DFT results

When tetragonal Pb2GeTe2F2 (space group P-4m2) is calculated with PET-MAD-S 1.6 (machine-learned potential), the unit-cell volume is 181.9 Å³ and the number of atoms in the cell is 7.
When Nb2CS2 (space group R-3m) is calculated with r²SCAN+rVV10, the unit-cell volume (hexagonal axes) is 239.8 Å³ and the number of atoms in the cell is 15.